Calculated properties

| compound | space group | theory | remark | result |
|---|---|---|---|---|
| amorphous Sn38Zn36Ga26 oxide | - | r2SCAN+rVV10 | a learned potential made the glass; this method failed its lab check; its conductivities tend to be low | κ at 300 K in the Allen-Feldman model 0.826 W/(m K); thermal diffusivity coefficient at 300 K 0.317 mm²/s |
| triclinic LiLa<sub>2</sub>VO<sub>6</sub> | No. 2 | DFT-r2SCAN | - | frequency ω of the strongest infrared-active mode 882 cm⁻¹; intensity of the strongest infrared line 1060 km/mol; ΣI_IR 7786 km/mol; maximum polar-mode LO frequency ω<sub>LO</sub> 947 cm⁻¹ |
| rhombohedral NaTaN<sub>2</sub> | No. 166 | DFT-r2SCAN | - | ∂E<sub>g</sub>/∂p -8.7 meV/GPa; calculated derivative of the band gap with respect to ln V 1.18 eV; calculated change in the smallest direct energy gap per unit volumetric strain -1.03 eV; bulk modulus of elasticity 136 GPa |
| Sc4Hf3S12 | C2/m | G₀W₀@r2SCAN (with r2SCAN's spin-orbit coupling added) | - | calculated lowest direct G₀W₀ quasiparticle gap including SOC 3.00 eV; calculated G0W0+SOC direct–fundamental gap difference 0.53 eV |